compound; symmetry; case; experiment; functional; result
orthorhombic YZr₅In₆; Immm; -; -; r²SCAN; "convex hull distance ΔE_hull 32 meV/atom; crystal binding energy relative to isolated atoms 4.35 eV atom⁻¹; D(EF) 0.61 per eV per atom; unrenormalized Sommerfeld coefficient γ0 17.2 mJ/(mol K²); volumetric mass density 7.56 g/cm3"
tetragonal TiNiPdPt; I4̄m2; -; -; r²SCAN; "convex hull distance ΔE_hull 87 meV/atom; crystal binding energy relative to isolated atoms 5.41 eV atom⁻¹; D(EF) 0.56 per eV per atom; unrenormalized Sommerfeld coefficient γ0 5.32 mJ/(mol K²); volumetric mass density 12.2 g/cm3; ΔHf (incl. SOC) -0.626 eV atom⁻¹"
rhombohedral Co₃Ni; R3̄m; (0001) biaxial strain, ε = -1.5%; -; PBEsol+DMFT; Sommerfeld coefficient γ 51.68 mJ/(mol K²)
hexagonal V₅Si₃; P6₃/mcm; -; density 5.27 g/cm³ (hexagonal, stabilized by carbon, boron or nitrogen); r²SCAN; "convex hull distance ΔE_hull 45 meV/atom; crystal binding energy relative to isolated atoms 5.25 eV atom⁻¹; D(EF) 0.56 per eV per atom; unrenormalized Sommerfeld coefficient γ0 10.48 mJ/(mol K²); volumetric mass density 5.36 g/cm3"